Calculated properties

r2SCAN+rVV10 gives K3Sm3HfS8 (R-3m) a Hf NQCC (absolute value) of 146 MHz and a highest pure quadrupole resonance frequency of hafnium of 31.3 MHz.

r2SCAN+rVV10 predicts that CsCuSe4 (P212121) has a Cu NQCC (absolute value) of 13.1 MHz and a highest pure quadrupole resonance frequency of copper of 6.81 MHz.

r2SCAN meta-GGA gives Hf2ZrRu5B2 (P4/mbm) a Zr NQCC (absolute value) of 0.942 MHz, a highest pure quadrupole resonance frequency of zirconium of 0.283 MHz, an EFG V_zz (B) of 0.09 ×10²¹ V/m², an EFG asymmetry (B) of 0.04, a B NQCC (absolute value) of 0.092 MHz and a highest pure quadrupole resonance frequency of boron of 0.046 MHz.

r2SCAN meta-GGA gives HfPdIn (P-62m) an In NQCC (absolute value) of 111 MHz and a highest pure quadrupole resonance frequency of indium of 17.8 MHz.

r2SCAN meta-GGA predicts that GaCr2Ti2S8 (Imm2) has a Cr NQCC (absolute value) of 3.74 MHz, a highest pure quadrupole resonance frequency of chromium of 1.87 MHz, an EFG V_zz (Ti) of 2.93 ×10²¹ V/m², an EFG asymmetry (Ti) of 0.48, a Ti NQCC (absolute value) of 17.5 MHz and a highest pure quadrupole resonance frequency of titanium of 3.66 MHz.

r2SCAN meta-GGA predicts that Mg5Pd3Zn (P63/mcm) has a Zn NQCC (absolute value) of 4.59 MHz and a highest pure quadrupole resonance frequency of zinc of 1.38 MHz.

r2SCAN+U predicts that Ba2HfVO6 (I4/mmm) has a Hf NQCC (absolute value) of 1038 MHz, a highest pure quadrupole resonance frequency of hafnium of 222 MHz, an EFG V_zz (V) of 4.30 ×10²¹ V/m², an EFG asymmetry (V) of 0.00, a V NQCC (absolute value) of 5.41 MHz and a highest pure quadrupole resonance frequency of vanadium of 1.16 MHz.

r2SCAN meta-GGA predicts that RbK3(O2)3 (R-3c) has a K NQCC (absolute value) of 3.50 MHz, a highest pure quadrupole resonance frequency of potassium of 1.82 MHz, an EFG V_zz (O) of 25.3 ×10²¹ V/m², an EFG asymmetry (O) of 0.67, an O NQCC (absolute value) of 15.6 MHz and a highest pure quadrupole resonance frequency of oxygen of 4.37 MHz.

r2SCAN meta-GGA predicts that CaMg2RuH8 (P-3m1) has a Mg NQCC (absolute value) of 3.20 MHz, a highest pure quadrupole resonance frequency of magnesium of 0.960 MHz, an EFG V_zz (Ru) of 0.93 ×10²¹ V/m², an EFG asymmetry (Ru) of 0.00, a Ru NQCC (absolute value) of 10.4 MHz and a highest pure quadrupole resonance frequency of ruthenium of 3.11 MHz.

r2SCAN+U predicts that CoMnCrO4 (P4122) has a Mn NQCC (absolute value) of 41.9 MHz, a highest pure quadrupole resonance frequency of manganese of 12.2 MHz, an EFG V_zz (Cr) of 2.77 ×10²¹ V/m², an EFG asymmetry (Cr) of 0.74, a Cr NQCC (absolute value) of 10.1 MHz and a highest pure quadrupole resonance frequency of chromium of 5.47 MHz.

r2SCAN meta-GGA predicts that Sc2Ni2Rh4B (I4/mmm) has a B NQCC (absolute value) of 0.358 MHz and a highest pure quadrupole resonance frequency of boron of 0.179 MHz.

r2SCAN+U predicts that Na2GaCrO4 (P2/m) has a Cr NQCC (absolute value) of 3.31 MHz and a highest pure quadrupole resonance frequency of chromium of 1.71 MHz.

r2SCAN meta-GGA gives Sc4Co2Ni (R-3m) a Ni NQCC (absolute value) of 3.90 MHz and a highest pure quadrupole resonance frequency of nickel of 1.98 MHz.

r2SCAN meta-GGA gives Sr2CaSn8 (C2/m) a Ca NQCC (absolute value) of 1.23 MHz and a highest pure quadrupole resonance frequency of calcium of 0.242 MHz.

r2SCAN meta-GGA predicts that Hf2Ru5InB2 (P4/mbm) has an In NQCC (absolute value) of 80.0 MHz, a highest pure quadrupole resonance frequency of indium of 13.3 MHz, an EFG V_zz (B) of 0.23 ×10²¹ V/m², an EFG asymmetry (B) of 0.25, a B NQCC (absolute value) of 0.230 MHz and a highest pure quadrupole resonance frequency of boron of 0.116 MHz.

r2SCAN meta-GGA predicts that Hf2Ga (I4/mcm) has a Ga NQCC (absolute value) of 31.2 MHz and a highest pure quadrupole resonance frequency of gallium of 15.6 MHz.

r2SCAN meta-GGA gives Pd8ZnSb2 (Immm) a Sb NQCC (absolute value) of 43.1 MHz and a highest pure quadrupole resonance frequency of antimony of 12.9 MHz.

r2SCAN+rVV10 predicts that KAg2SbS4 (I-42m) has a S NQCC (absolute value) of 29.6 MHz and a highest pure quadrupole resonance frequency of sulfur of 15.6 MHz.

r2SCAN meta-GGA predicts that LaZnGa4 (Cmcm) has a Zn NQCC (absolute value) of 2.47 MHz and a highest pure quadrupole resonance frequency of zinc of 0.666 MHz.

r2SCAN meta-GGA predicts that KLiO (Pnma) has a Li NQCC (absolute value) of 0.534 MHz, a highest pure quadrupole resonance frequency of lithium of 0.278 MHz, an EFG V_zz (O) of 3.28 ×10²¹ V/m², an EFG asymmetry (O) of 0.20, an O NQCC (absolute value) of 2.03 MHz and a highest pure quadrupole resonance frequency of oxygen of 0.604 MHz.

r2SCAN meta-GGA predicts that HfZrRh2 (Cmcm) has a Zr NQCC (absolute value) of 8.19 MHz and a highest pure quadrupole resonance frequency of zirconium of 2.24 MHz.

r2SCAN meta-GGA predicts that V4ZnAsN2 (P-6m2) has an As NQCC (absolute value) of 83.8 MHz, a highest pure quadrupole resonance frequency of arsenic of 42.1 MHz, an EFG V_zz (N) of 0.27 ×10²¹ V/m², an EFG asymmetry (N) of 0.33, a N NQCC (absolute value) of 0.134 MHz and a highest pure quadrupole resonance frequency of nitrogen of 0.111 MHz.

r2SCAN meta-GGA gives La4RuGe (C2/c) a Ge NQCC (absolute value) of 31.8 MHz and a highest pure quadrupole resonance frequency of germanium of 5.23 MHz.

r2SCAN meta-GGA gives Zr2TiAgO (P4/mmm) a Ti NQCC (absolute value) of 20.5 MHz, a highest pure quadrupole resonance frequency of titanium of 4.39 MHz, an EFG V_zz (Ag) of -2.17 ×10²¹ V/m², an EFG asymmetry (Ag) of 0.00, an EFG V_zz (O) of -1.80 ×10²¹ V/m² and an EFG asymmetry (O) of 0.00.